Simulation summary

Crystal; Symmetry; Case; Theory; Remark; Result
α-Al2O3; -; defect pair of the H interstitial and a vacant Al site; HSE06; the host may rearrange around v_Al–H_i(+1); "(+/0) level relative to the valence band maximum 1.07 eV; (+/0) level's depth below the conduction band minimum 7.04 eV"
MgHfCo2; #225; -; r2SCAN; -; "total DOS at the Fermi energy calculated with SOC 0.35 per eV per atom; atomisation energy per atom including spin-orbit effects 4.40 eV/atom"